Simulation summary

| crystal | space group | theory | result |
|---|---|---|---|
| NbO3Pb | Pm-3m | MACE-MPA-0 (machine-learned potential) | conventional cell volume 69.76 Å³; number of formula units Z 1 |
| NbO8Si2Y | I-4m2 | DFT-r2SCAN | conventional cell volume 265.4 Å³; number of atoms in the cell 24 |
| Ba2FO3Tl | I4mm | r²SCAN+rVV10 | conventional cell volume 252.7 Å³; number of formula units Z 2; volume per atom 18.05 Å³ |
| PdSi2 | Fm-3m | OFR2 | conventional cell volume (Z = 4) 191.0 Å³ |
| Mn3SeTe2 | Imm2 | DFT-PBEsol | conventional cell volume 338.9 Å³; number of formula units Z 2 |
| cubic boron phosphide | - | DFT (LDA) | conventional cell volume (8 atoms) 90.54 Å³ |
| GeSe4Sn | P-42c | PET-OMAD-S (machine-learned potential) | conventional cell volume 335.7 Å³; number of formula units Z 2 |
| B5PAs2Sb2 | Imm2 | HSE12s | conventional cell volume (20 atoms) 294.4 Å³; volume per atom 14.72 Å³ |
| 2H-molybdenum ditelluride | P6_3/mmc | rev-vdW-DF2 | conventional cell volume 152.2 Å³; number of formula units Z 2 |
| Mg2Eu | P63/mmc | PET-OMat-S (machine-learned potential) | conventional cell volume 344.8 Å³; number of atoms in the cell 12 |
| Ge6Se5Te | C2/m | PET-OMat-S (machine-learned potential) | conventional cell volume 577.1 Å³; number of formula units Z 2; volume per atom 24.05 Å³ |
| CN2RuTa2 | Pm | DFT-r2SCAN | conventional cell volume (Z = 1) 69.12 Å³ |
| BaIn6La2 | P6/mmm | DFT-r2SCAN | conventional cell volume 268.1 Å³; number of formula units Z 1 |
| AuIn4PdSr2 | Amm2 | MACE-MPA-0 (machine-learned potential) | conventional cell volume (Z = 2) 413.4 Å³ |
| rubidium tetrachloropalladate (Rb2PdCl4) | P4/mmm | DFT-PBE | conventional cell volume (Z = 1) 240.6 Å³ |
| CaMgF4 | I41/a | DFT-r2SCAN | conventional cell volume 297.1 Å³; number of atoms in the cell 24 |
| TaRh | Pmma | PET-OMAD-S (machine-learned potential) | conventional cell volume 184.6 Å³; number of atoms in the cell 12; volume per atom 15.38 Å³ |
| Ga3B2As5 | R3m | optB86b-vdW | conventional cell volume (hexagonal axes, 30 atoms) 581.0 Å³ |
| HfNi2Zn | P4/mmm | r²SCAN+rVV10 | conventional cell volume (4 atoms) 54.57 Å³; volume per atom 13.64 Å³ |
| Ge2N4O2SiTi | P1 | SevenNet-0 (machine-learned potential) | conventional cell volume 143.0 Å³; number of formula units Z 1 |
| α-lithia | - | MACE-MPA-0 (machine-learned potential) | conventional cell volume 101.4 Å³; number of atoms in the cell 12; volume per atom 8.449 Å³ |
| K2MgS4Si | C2 | r²SCAN+rVV10 | conventional cell volume (16 atoms) 419.0 Å³ |
| Ca2VN3 | C2/c | PET-OMAD-S (machine-learned potential) | conventional cell volume 656.5 Å³; number of atoms in the cell 48 |
| BaCuGdSeTe2 | Cmcm | DFT-r2SCAN | conventional cell volume 710.6 Å³; number of formula units Z 4 |